Simulation summary

Calculations on Li2NaAs [No. 225] (on the lattice of NaLi2Sb) with DFT (PBEsol) (remark: doubtful) yield a lowest optical phonon frequency at Γ (imaginary shown as negative) of 98.15 cm^-1, a one-third of the trace of the high-frequency dielectric tensor of 9.675 and a polarization-averaged long-wavelength refractive index of 3.111.

With r2SCAN+U, we obtain for a random alloy of Y2Mo0.5Ti1.5O7 [Fd-3m] an average magnitude of the local Mo spin moment (atomic spheres) of 1.10 μB.

With r2SCAN+rVV10, we obtain for SnInZnCl5 [No. 15] a formation energy of -1.19 eV/atom.

With DFT (r2SCAN), we obtain for ScGe3 [No. 63] a phonon energy at 50% accumulation of the 77 K electrical resistivity of 15 meV.

With r2SCAN+rVV10, we obtain for Sc2BC2(110) surface [No. 139] a WF of 3.28 eV.

With DFT (r2SCAN), we obtain for LiBa3PtO6 [R-3c] a V/N of 15.5 Å^3/atom.

Calculations on Mg2Rh3Sb [P-3m1] with DFT (r2SCAN) yield a N_4d(EF) of Rh in states/(eV·Rh atom) of 0.47, a N_5s(EF) of Sb in states/(eV·Sb atom) of 0.027 and a N_5p(EF) of Sb in states/(eV·Sb atom) of 0.36.

With r2SCAN+U, we obtain for low-temperature 2H-MnBaO3 a shear modulus of 34.0 GPa, a Young's modulus of 88.6 GPa, a negative ratio of transverse to axial strain of 0.30, a density of 5.79 g cm⁻³, a bulk modulus of elasticity of 75.0 GPa and a universal elastic anisotropy index of 3.7. In experiments on MnBaO3 (β, hexagonal, P63/mmc), the density is 6.11 g/cm³ (X-ray density).

With r2SCAN+D3, we obtain for sylvanite AuAgTe4 (remark: the same as without the splitting, since it is a metal in r²SCAN+D3) a highest zone-center phonon frequency with LO-TO splitting of 173 cm^-1.

With DFT (PBEsol), we obtain for Pt6MoCr [No. 187] (remark: doubtful: two programs disagree under PBEsol) a magnetization M of 0.33 μ_B/atom.

Calculations on Ga8RhZr2 [No. 123] with DFT (r2SCAN) yield a per-atom electron population of the occupied Ga(4p) states of 2.0 and a gallium 4p band centre (filled states only, Fermi level at zero) of -4.13 eV.

With hybrid DFT (HSE06), we obtain for NbBr3Cl [C2/m] a computed band-gap energy of 1.78 eV.

Calculations on C6H12N10O3 [No. 2] with hybrid DFT (HSE06) yield a computed minimum vertical gap between the valence and conduction bands of 5.41 eV and a computed fundamental gap including spin–orbit effects of 5.41 eV.

With DFT (r2SCAN), we obtain for AlCuPdNi [No. 119] an intensity reflection coefficient at 450 nm of 58 %, an intensity reflection coefficient at 550 nm of 56 %, an intensity reflection coefficient at 633 nm of 62 % and an intensity reflection coefficient at 650 nm of 63 %.

Calculations on GaAlAs2 [P3m1] with r2SCAN+D3(BJ) yield a V/N of 22.5 Å^3/atom.

Calculations on AlZnHf [No. 74] with DFT (r2SCAN) yield a per-atom electron population of the occupied Hf(5d) states of 3.3, a hafnium 5d band centre (filled states only, Fermi level at zero) of -1.71 eV, a per-atom electron population of the occupied Zn(3d) states of 9.9, a zinc 3d band centre (filled states only, Fermi level at zero) of -7.54 eV, a per-atom electron population of the occupied Al(3p) states of 2.8 and an aluminum 3p band centre (filled states only, Fermi level at zero) of -3.49 eV.

With rev-vdW-DF2, we obtain for Mo3TiS7Te [Pm] a computed band-gap energy of 0.00 eV.

With r2SCAN+rVV10, we obtain for Zn2MgAgSe4 [No. 121] a closest Zn–Se contact distance of 2.44 Å, a closest Mg–Se contact distance of 2.56 Å and a closest Ag–Se contact distance of 2.59 Å.

Calculations on the N–Sn complex (N_i–Sn_Hf) in monoclinic HfO2 [No. 14] with DFT (r2SCAN) (remark: N_i can rearrange into a lower defect) yield an association energy for (Sn_Hf-N_i)••• from Sn_Hf× + N_i••• (positive if bound) of 0.18 eV, an association energy for (Sn_Hf-N_i)•• from Sn_Hf× + N_i•• (positive if bound) of 0.10 eV, an association energy for (Sn_Hf-N_i)• from Sn_Hf× + N_i• (positive if bound) of 0.10 eV, an association energy for (Sn_Hf-N_i)× from Sn_Hf× + N_i× (positive if bound) of 0.21 eV and an association energy for (Sn_Hf-N_i)′ from Sn_Hf× + N_i′ (positive if bound) of 0.29 eV.

Calculations on Ca2BiIrO6 [R-3] with DFT (r2SCAN) yield an energy above the ground-state hull of 100 meV per atom, an atomisation energy per atom of 4.95 eV/atom, a density of 7.09 g cm⁻³ and a formation energy E_f calculated with spin–orbit coupling (SOC) of -1.859 eV/atom.

With r2SCAN+U+rVV10, we obtain for VMn2Cl6 [No. 12] a Vzz at the Mn nucleus of 0.75 ×10²¹ V/m², an electric field gradient asymmetry η at the manganese nucleus of 0.09, a size of the Mn NMR quadrupolar coupling CQ of 6.00 MHz, a Mn NQR frequency ν_NQR (highest line) of 1.80 MHz, a Vzz at the V nucleus of 0.41 ×10²¹ V/m² and an electric field gradient asymmetry η at the vanadium nucleus of 0.06.

With DFT (r2SCAN), we obtain for Mo2Lu2C3 [No. 12] a magnetization M of 0.00 μ_B/atom.

Calculations on Ti3AuS6 [No. 148] with DFT (r2SCAN) yield a formation energy of -1.26 eV/atom.

Calculations on SnSi4C5 [No. 82] with PET-OMAD-S+D3(BJ) (machine-learned potential) yield a single-crystal elastic constant C44 of 190.4 GPa, a Poisson's ratio (Voigt–Reuss–Hill average) of 0.210, a HV (empirical estimate) of 22.12 GPa, a polycrystalline P-wave velocity of 9.561 km/s, a vt (polycrystal) of 5.791 km/s and a Debye temperature (elastic) of 855.1 K.

Calculations on MnTl2LiF6 [No. 139] with r2SCAN+U yield an energy above the ground-state hull of 10 meV per atom, a density of 6.87 g cm⁻³ and a formation energy E_f calculated with spin–orbit coupling (SOC) of -2.514 eV/atom.

With r2SCAN+rVV10, we obtain for MgZnSe2 [R3m] a shear modulus of 21.7 GPa, a Young's modulus of 57.8 GPa, a negative ratio of transverse to axial strain of 0.33, a density of 4.25 g cm⁻³, a bulk modulus of elasticity of 58.0 GPa and a universal elastic anisotropy index of 1.0.

With PET-OMat-S (machine-learned potential), we obtain for HfTa2NbC3 [R3m] a GH of 103.6 GPa, a polycrystalline Young's modulus (Hill) of 270.4 GPa, a single-crystal elastic constant C11 of 435.4 GPa, a single-crystal elastic constant C12 of 134.9 GPa, a single-crystal elastic constant C13 of 136.9 GPa and a single-crystal elastic constant C33 of 396.2 GPa.

Calculations on a neutral N vacancy defect (VN) (site 3 of 4) in B3N2As [No. 156] (48-atom cell, from the pure elements) with SOGGA (remark: doubtful: it includes the strain energy of another functional's geometry) yield a formation energy of 5.68 eV.

With r2SCAN+rVV10, we obtain for C4H6CuO6 [P21/c] an E_VBM − E_VBM(opposite spin) of 0.08 eV and a CBM offset between the two spin channels of 2.86 eV.

Calculations on RuFe5V6 [No. 71] with DFT (r2SCAN) yield a computed band-gap energy of 0.00 eV.

With r2SCAN shifted to the HSE06 gap, we obtain for La2OSe2 [Ibam] a static index of refraction (electronic only) of 2.52, an ion-clamped dielectric constant of 6.34, a refractive index at 589 nm of 2.70, an optical anisotropy Δn in the long-wavelength limit of 0.087, an optical anisotropy Δn (589 nm) of 0.131 and an E_onset (direct absorption, α = 1/μm) of 2.65 eV.

With r2SCAN + SOC, we obtain for holes in Ca5P3F [No. 193] a Seebeck coefficient S at T = 600 K and doping concentration 1e+18 cm⁻³ of 403 uV/K, a Seebeck coefficient S at T = 600 K and doping concentration 1e+19 cm⁻³ of 214 uV/K and a Seebeck coefficient S at T = 600 K and doping concentration 1e+20 cm⁻³ of 75 uV/K.